crystal, space group, method, result
triclinic C₁₄H₁₆MgN₂O₁₂, No. 2, r2SCAN+rVV10 shifted to the HSE06 gap, refractive index at 589 nm (at 24° from c) 1.56; refractive index at 589 nm (at 48° from a) 1.86; refractive index at 589 nm (at 50° from b) 1.89
triclinic C₁₄H₂₆MgO₂₀S₂, No. 2, r2SCAN+rVV10 shifted to the HSE06 gap, refractive index at 589 nm (at 4° from b) 1.50; refractive index at 589 nm (at 18° from a) 1.75; refractive index at 589 nm (at 23° from c) 1.80
monoclinic Bi₃PSe₃, No. 11, r2SCAN+rVV10 shifted to the HSE06 gap, refractive index at 589 nm (along b) 5.34; refractive index at 589 nm (at 9° from a) 5.66; refractive index at 589 nm (nearly perpendicular to the ab plane) 5.04
triclinic C₁₆H₂₀Br₄CdN₆O₈, No. 2, r2SCAN+rVV10 shifted to the HSE06 gap, refractive index at 589 nm (at 41° from c) 1.64; refractive index at 589 nm (at 60° from c) 1.79; refractive index at 589 nm (at 31° from b) 1.87
monoclinic C₆H₆O₅S, No. 14, r2SCAN+rVV10 shifted to the HSE06 gap, refractive index at 589 nm (at 9° from a) 1.62; refractive index at 589 nm (nearly perpendicular to the ab plane) 1.81; refractive index at 589 nm (along b) 1.91
tetragonal Ca₈AuAs₅, No. 82, r2SCAN shifted to the HSE06 gap + SOC, refractive index at 589 nm (across c) 3.87; refractive index at 589 nm (along c) 3.83
monoclinic BaPd(SeO₃)₂, No. 15, r2SCAN shifted to the HSE06 gap, refractive index at 589 nm (at 28° from a) 1.77; refractive index at 589 nm (at 29° from c) 1.98; refractive index at 589 nm (along b) 2.01
orthorhombic LiInZrS₄, No. 74, r2SCAN shifted to the HSE06 gap, refractive index at 589 nm (along a) 3.16; refractive index at 589 nm (along b) 2.78; refractive index at 589 nm (along c) 2.83
rhombohedral Rb₂SrBe₂H₈, No. 166, r2SCAN+rVV10 shifted to the HSE06 gap, refractive index at 589 nm (across c) 1.78; refractive index at 589 nm (along c) 1.76
triclinic CuFeCl₅, No. 2, r2SCAN+U+rVV10 shifted to the HSE06 gap, refractive index at 589 nm (at 32° from a) 1.97; refractive index at 589 nm (at 44° from b) 2.15; refractive index at 589 nm (at 7° from c) 2.48
MgMnO(AsO4), P212121, r2SCAN+U shifted to the HSE06 gap, refractive index at 589 nm (along a) 1.97; refractive index at 589 nm (along b) 1.80; refractive index at 589 nm (along c) 1.83
Pr3(BO3)2Cl3, P63/m, r2SCAN shifted to the HSE06 gap, refractive index at 589 nm (across c) 1.94; refractive index at 589 nm (along c) 1.90
Pr(NO3)3·6H2O, P-1, r2SCAN+rVV10 shifted to the HSE06 gap, refractive index at 589 nm (at 36° from b) 1.54; refractive index at 589 nm (at 7° from c) 1.57; refractive index at 589 nm (at 54° from a) 1.66
tetragonal HgZnBr₄, No. 88, r2SCAN+rVV10 shifted to the HSE06 gap, refractive index at 589 nm (across c) 2.10; refractive index at 589 nm (along c) 2.09
trigonal GdErO₂Se, No. 156, r2SCAN shifted to the HSE06 gap, refractive index at 589 nm (across c) 2.31; refractive index at 589 nm (along c) 2.35
Th2H2TeS2, R-3m, r2SCAN+rVV10 shifted to the HSE06 gap, refractive index at 589 nm (across c) 2.96; refractive index at 589 nm (along c) 2.93
orthorhombic RbK₂AlSb₂, No. 72, r2SCAN+rVV10 shifted to the HSE06 gap, refractive index at 589 nm (along a) 3.31; refractive index at 589 nm (along b) 3.04; refractive index at 589 nm (along c) 3.28
triclinic RhSi₃P₃, No. 1, r2SCAN shifted to the HSE06 gap, refractive index at 589 nm (at 32° from b) 4.80; refractive index at 589 nm (at 58° from a) 5.19; refractive index at 589 nm (at 23° from c) 6.13
Ba4CaMo3O12, Immm, r2SCAN+U shifted to the HSE06 gap, refractive index at 589 nm (along a) 2.70; refractive index at 589 nm (along b) 2.48; refractive index at 589 nm (along c) 1.92
orthorhombic In₂VBr₅, No. 42, r2SCAN+U+rVV10 shifted to the HSE06 gap, refractive index at 589 nm (along a) 2.24; refractive index at 589 nm (along b) 2.16; refractive index at 589 nm (along c) 2.17
tetragonal Fr₂RbTaTe₄, No. 121, r2SCAN+rVV10 shifted to the HSE06 gap, refractive index at 589 nm (across c) 2.71; refractive index at 589 nm (along c) 2.59
Cs2HgGeS4, C2, r2SCAN+rVV10 shifted to the HSE06 gap, refractive index at 589 nm (along b) 2.16; refractive index at 589 nm (at 15° from a) 2.24; refractive index at 589 nm (at 26° from c) 2.42
LaPuN2I, P21/m, r2SCAN shifted to the HSE06 gap, refractive index at 589 nm (at 29° from a) 2.55; refractive index at 589 nm (at 12° from c) 3.04; refractive index at 589 nm (along b) 3.44
monoclinic C₁₈H₁₄N₂O₄Zn, No. 15, r2SCAN+rVV10 shifted to the HSE06 gap, refractive index at 589 nm (along c) 1.57; refractive index at 589 nm (along b) 1.82; refractive index at 589 nm (perpendicular to the bc plane) 1.84